DFT results

Within r²SCAN, La3Mg7Ge4 [C2/m, monoclinic] is found to have a 5d orbital population per La atom (occupied states) of 2.6, a DOS-weighted average of E − EF over occupied La 5d states of -2.06 eV, a 4f orbital population per La atom (occupied states) of 0.1, a DOS-weighted average of E − EF over occupied La 4f states of -1.61 eV, a 4s orbital population per Ge atom (occupied states) of 1.6 and a DOS-weighted average of E − EF over occupied Ge 4s states of -8.79 eV.
Within r²SCAN, Nb2VTe4 [C2/m, monoclinic] is found to have a 4d orbital population per Nb atom (occupied states) of 4.3, a DOS-weighted average of E − EF over occupied Nb 4d states of -2.34 eV, a 3d orbital population per V atom (occupied states) of 3.9, a DOS-weighted average of E − EF over occupied V 3d states of -1.63 eV, a 5s orbital population per Te atom (occupied states) of 1.7 and a DOS-weighted average of E − EF over occupied Te 5s states of -11.76 eV.
Within r²SCAN, Ti6Si2S [P-62m, hexagonal] is found to have a 3d orbital population per Ti atom (occupied states) of 3.0, a DOS-weighted average of E − EF over occupied Ti 3d states of -1.81 eV, a 3p orbital population per Si atom (occupied states) of 3.2, a DOS-weighted average of E − EF over occupied Si 3p states of -3.25 eV, a 3p orbital population per S atom (occupied states) of 4.5 and a DOS-weighted average of E − EF over occupied S 3p states of -6.66 eV.
NbNiRhPt [I-4m2] was studied in r²SCAN, where its 4d orbital population per Nb atom (occupied states) equals 4.1, its DOS-weighted average of E − EF over occupied Nb 4d states equals -3.18 eV, its 3d orbital population per Ni atom (occupied states) equals 8.8, its DOS-weighted average of E − EF over occupied Ni 3d states equals -1.60 eV, its 4d orbital population per Rh atom (occupied states) equals 8.3 and its DOS-weighted average of E − EF over occupied Rh 4d states equals -2.83 eV.